Calculated properties

hexagonal TaW2N3 (P-62m) was studied in WC, where its unit cell volume equals 62.13 Å³, its number of formula units Z equals 1 and its volume per atom equals 10.35 Å³.

Within r²SCAN, hexagonal ThIrGe (P63/mmc) is found to have a cell volume V of 127.9 Å³, a number of formula units Z of 2 and a volume per atom of 21.31 Å³.

Within r²SCAN, Al4P3As (Cm) is found to have a unit cell volume (16 atoms) of 337.7 Å³.

monoclinic NaWF5 (C2/c) was studied in r2SCAN+U, where its cell volume (28 atoms) equals 431.5 Å³.

Within r²SCAN, tetragonal SrBi2Ta2O9 (I4/mmm) is found to have a unit cell volume (Z = 2) of 377.8 Å³ and a volume per atom of 13.49 Å³.

tetragonal K4MgAs2 (P-4m2) was studied in PBE, where its unit cell volume (7 atoms) equals 218.1 Å³.

monoclinic BaBiTeS2 (C2) was studied in r2SCAN+rVV10, where its volume of the conventional unit cell (40 atoms) equals 1220 Å³ and its volume per atom equals 30.51 Å³.

tetragonal TiNb2Pb (P42/mmc) was studied in PET-OMat-S (machine-learned potential), where its unit-cell volume equals 153.9 Å³ and its number of formula units Z equals 2.

Within HSE06, monoclinic Sb2AsSe (C2/m) is found to have a volume of the unit cell of 199.4 Å³ and a number of formula units Z of 2.

Within CAM-B3LYP, orthorhombic MgCd2Te3 (Cmc21) is found to have a unit-cell volume of 836.0 Å³ and a number of formula units Z of 4.

monoclinic Ba2AuCdPb6 (Cm) was studied in r²SCAN, where its cell volume V (20 atoms) equals 657.2 Å³.

Within rVV10, cubic HgTe (F-43m) is found to have a cell volume of 299.4 Å³, a number of atoms in the cell of 8 and a volume per atom of 37.42 Å³.